Simulation summary

We ran r²SCAN+SOC on tetragonal RuPd3Ge2Si2 in P4mm (+1.5% biaxial strain parallel to (001)) and found that its computed VBM–CBM gap is 0.0 eV.

When orthorhombic CsU2O6 in Imma is calculated with HSE06 hybrid DFT, the max. abs. magnetic moment per U atom (within atomic spheres) is 0.88 Bohr magnetons.

When monoclinic La3Au2Sn4 in C2/m is calculated with r2SCAN meta-GGA, the absorption cross section per unit volume of a small sphere in water from 400 to 700 nm is 14 μm²/μm³ and the absorption cross section per unit volume of a small sphere in water from 700 to 1350 nm is 6.1 μm²/μm³.

When monoclinic NaNbF5 in C2/c is calculated with r2SCAN meta-GGA, the magnetic moment at the Nb site is 0.46 Bohr magnetons.

We ran r²SCAN+rVV10 with HSE06 band edges on N substituting for Se (NSe) in monoclinic ordered MgTe0.5Se0.5 in Cm (Wyckoff site 2a, (x, y, z) = (0.18, 0, 0.05), atomic chemical potentials minimizing the defect formation energy) (remark: further charges may be stable) and found that its E_f(q = 0, EF = E_VBM) is 2.14 eV and its E_f(q = -1, EF = E_VBM) is 2.67 eV.

We ran r2SCAN meta-GGA on orthorhombic Ru3AlSi2 in Pmma and found that its logarithmic average phonon frequency ω_log in r2SCAN is 22.6 meV and its λep⟨(ħω)²⟩ with the r²SCAN functional is 122 meV².

We ran r2SCAN meta-GGA on monoclinic CuSn(PO4)2 in P2_1/m and found that its K/μ is 0.96, its speed of longitudinal sound waves is 4.54 km s⁻¹, its transverse sound velocity is 3.00 km s⁻¹, its mean sound velocity vm is 3.28 km s⁻¹, its θ_Debye is 426 K and its minimum lattice thermal conductivity is 1.1 W/m-K.

We ran r2SCAN meta-GGA on monoclinic V5Mo5Cr2 in C2/m and found that its E_f is 0.0 eV atom⁻¹.

We ran HSE06 hybrid DFT on monoclinic RuBrCl3 in C2/m and found that its computed smallest direct band-gap energy Eg,dir is 1.98 eV.

When orthorhombic Y4GaCBi in Cmcm is calculated with r2SCAN meta-GGA, the computed band-gap energy (incl. SOC) is 0.00 eV.

When orthorhombic ScAg5Zn2 in Amm2 is calculated with r2SCAN meta-GGA, the reflectivity at 450 nm is 57 %, the reflectivity at 550 nm is 60 %, the reflectivity at 633 nm is 62 % and the reflectivity at 650 nm is 64 %.

We ran HSE06 hybrid DFT on orthorhombic La3Ti2TaO11 in Pmc2_1 and found that its computed smallest direct band-gap energy Eg,dir is 4.53 eV, its computed band-gap energy (incl. SOC) is 4.41 eV and its computed lowest direct energy gap with spin–orbit effects is 4.52 eV.